Formula & Space group & Theory & Result \\
\hline
NaLiLa2Se4 & P4/mmm, no. 123 & PET-OMAD-S (machine-learned potential) & cell volume V 214.2 Å³; number of formula units Z 1 \\
Mg2Zn3O5 & R3m & DFT-LDA & volume of the conventional unit cell (hexagonal axes, 30 atoms) 347.3 Å³ \\
V2FeSi & Ama2 & r2SCAN meta-GGA & cell volume V 192.8 Å³; number of atoms in the cell 16 \\
vacancy-ordered double perovskite Rb2TiCl6 & - & DFT (PBE) & unit cell volume 1065 Å³; number of atoms in the cell 36; volume per atom 29.57 Å³ \\
Cr2PtCu & P4/mmm & DFT (PBEsol) & volume of the unit cell (Z = 1) 50.61 Å³ \\
CaTe2 & I4/mcm, no. 140 & DFT-LDA & unit cell volume 346.0 Å³; number of atoms in the cell 12 \\
alpha-LiAlH4 & P21/c, no. 14 & r2SCAN meta-GGA & unit cell volume (Z = 4) 269.3 Å³ \\
ZnMgBr2I2 & Pmm2, no. 25 & DFT-LDA & cell volume 190.7 Å³; number of atoms in the cell 6 \\